First-principles data

compound & symmetry & case & theory & remark & formation energy with Fermi level in mid gap [eV] \\
\hline
Cu4KAsS4 & P2_1 & As antisite on the Cu site, site 2a at 0.42 0.12 0.87, in the growth that favours it most & r²SCAN with HSE06 band edges & - & 2.09 \\
CdBiS2Br & C2/m & S-site F, site 4i at 0.36 0 0.95, in the growth that favours it most & r²SCAN with HSE06 band edges & - & 0.29 \\
digallium pentatelluride & Cmc2_1 & Te vacancy, site 4a at 0 0.14 0.57, in the growth that favours it most & r²SCAN+rVV10 with HSE06 band edges & further charges may be stable & 1.14 \\
CaF2 & Pnma & S on F's site, site 4c at 0.48 0.25 0.84, in the growth that favours it most & r²SCAN with HSE06 band edges & further charges may be stable & 2.58 \\
fergusonite lutetium orthotantalate & C2/c & O-site N, site 8f at 0.25 0.47 0.22, in the growth that favours it most & r²SCAN with HSE06 band edges & - & 1.41 \\
Cd3SeS2 & Fdd2 & S-site N, site 8a at 0 0 0.63, in the growth that favours it most & r²SCAN+rVV10 with HSE06 band edges & - & 2.95 \\
orthorhombic calcium zirconium oxide & Pnma & Ca-site Dy, in the growth that favours it most & r²SCAN with HSE06 band edges & further charges may be stable & -1.67 \\
Al2CuAgO4 & P-6m2 & H at an interstitial site, in the growth that favours it most & r²SCAN with HSE06 band edges & - & 1.99 \\
disodium tetrasulfide & I-42d & S-site As, site 16e at 0.12 0.65 0.65, in the growth that favours it most & r²SCAN with HSE06 band edges & - & 1.54 \\
BeZnTe2 & Pmn2_1 & Te self-interstitial, in the growth that favours it most & r²SCAN+rVV10 with HSE06 band edges & - & 2.77 \\
beta-HgS & F-43m & N on S's site, in the growth that favours it most & r²SCAN+rVV10 with HSE06 band edges & - & 3.78 \\
ordered Mg0.5Cd0.5Te & Cm & Cd vacancy, site 2a at 0.75 0 0.25, in the growth that favours it most & r²SCAN+rVV10 with HSE06 band edges & - & 1.37 \\
In2S3 & I41/amd & F on S's site, site 16h at 0 0.01 0.08, in the growth that favours it most & r²SCAN with HSE06 band edges & further charges may be stable & -0.51 \\
HfSiO4 & I41/amd & N on O's site, in the growth that favours it most & r²SCAN with HSE06 band edges & - & 1.32 \\
scandium sesquiselenide & C2/m & Se-site O, site 4i at 0.26 0 0.75, in the growth that favours it most & r²SCAN with HSE06 band edges & - & 0.83 \\
Cu2HgGeSeS3 & Cm & Cu vacancy, in the growth that favours it most & r²SCAN with HSE06 band edges & - & 0.32 \\